PBE+D3(BJ) predicts that zinc(II) oxide (ZnO) has a volume of the unit cell (4 atoms) of 48.27 Å³ and a volume per atom of 12.07 Å³.

r2SCAN+rVV10 gives As$_2$GeMgO$_8$ (C2/m) a unit-cell volume of 265.7 Å³, a number of formula units Z of 2 and a volume per atom of 11.07 Å³.

PET-OMAD-S (machine-learned potential) predicts that Pd$_2$YZn$_3$ (P6/mmm) has a cell volume (Z = 1) of 99.08 Å³ and a volume per atom of 16.51 Å³.

LDA predicts that silver(I) chloride (AgCl) (P4$_2$/mnm) has a volume of the unit cell of 201.1 Å³, a number of formula units Z of 4 and a volume per atom of 25.13 Å³.

PBEsol gives Br$_6$SnZn (R$\bar{3}$) a unit cell volume (hexagonal axes, Z = 3) of 656.2 Å³.

PBE+D3(BJ) gives Hf$_2$Se$_3$Te (P3m1) a unit cell volume of 151.6 Å³ and a number of formula units Z of 1.

r²SCAN predicts that CsFeCdAs2 (P4/nmm) has a unit cell volume of 273.7 Å³ and a number of atoms in the cell of 10.

r²SCAN predicts that PSe$_2$Y$_4$Zn (P2/m) has a volume of the unit cell (8 atoms) of 191.9 Å³ and a volume per atom of 23.99 Å³.

rVV10 gives AtCaCl (P4/nmm) a volume of the conventional unit cell of 181.6 Å³, a number of formula units Z of 2 and a volume per atom of 30.27 Å³.

r2SCAN+rVV10 predicts that GaInPSb (R3m) has a conventional cell volume (hexagonal axes) of 648.9 Å³ and a number of atoms in the cell of 24.

LDA predicts that Cs$_2$LaLuS$_4$ (P$\bar{3}$m1) has a unit cell volume of 224.9 Å³ and a number of formula units Z of 1.

ADP (force field) predicts that body-centered cubic tantalum metal has a volume of the conventional unit cell of 36.07 Å³ and a number of atoms in the cell of 2.